DFT results

Cu₃NaSb₂ (space group C2/m) by DFT-r2SCAN -> volume of the unit cell (24 atoms) 483.8 Å³
CaMg3Ga2 (space group C2/m) by DFT-r2SCAN -> volume of the unit cell 547.7 Å³, number of formula units Z 4
ZnCdSSe (space group Pmm2) by DFT (LDA) -> volume of the unit cell 91.12 Å³, number of formula units Z 1
ZrTiO₄ (zirconium titanate) (space group P2/c) by DFT-r2SCAN -> volume of the unit cell (12 atoms) 154.3 Å³